DFT results

Calculations on ordered CsCd0.5Zn0.5F3 (Fm-3m, cubic) with PBEsol+U yield a cell volume (40 atoms) of 646.9 Å³ and a volume per atom of 16.17 Å³.
With EAM (force field), we obtain for MoCu3 (Pmm2) a unit-cell volume (Z = 1) of 53.98 Å³ and a volume per atom of 13.49 Å³.
Calculations on K2Si2O5 (Aea2) with DFT (r2SCAN) yield a unit-cell volume of 576.0 Å³ and a number of atoms in the cell of 36.
Calculations on AgLaOTe (P4/nmm, tetragonal) with DFT (r2SCAN) yield a unit-cell volume (8 atoms) of 179.1 Å³.
Calculations on Ti2CoNiGe2 (Pmc21, orthorhombic) with DFT (PBEsol) yield a unit cell volume of 161.0 Å³ and a number of atoms in the cell of 12.
With MACE-MPA-0 (machine-learned potential), we obtain for Hf5Fe4Ga (P4/mmm, tetragonal) a conventional cell volume of 160.6 Å³ and a number of atoms in the cell of 10.
With hybrid DFT (HSE06), we obtain for Y4AgAu3Te2 (Imm2, orthorhombic) a volume of the unit cell (Z = 2) of 535.1 Å³.
Calculations on SrBiO2Br (P21/m, monoclinic) with r2SCAN+D3(BJ)-ATM yield a unit cell volume of 228.3 Å³, a number of atoms in the cell of 10 and a volume per atom of 22.83 Å³.
With DFT (r2SCAN), we obtain for NaLiW2N2F8 (P1, triclinic) a volume of the conventional unit cell of 199.1 Å³ and a number of formula units Z of 1.
With r2SCAN+D3(BJ)-ATM, we obtain for TiPd2Sn (P4/mmm) a unit cell volume of 67.32 Å³ and a number of atoms in the cell of 4.
With r2SCAN+rVV10, we obtain for Li2ZnS2 (P-4m2, tetragonal) a unit cell volume of 83.65 Å³ and a number of atoms in the cell of 5.
With DFT (PBE), we obtain for Hf2GeO6 (C2/c, monoclinic) a volume of the unit cell (Z = 4) of 403.9 Å³.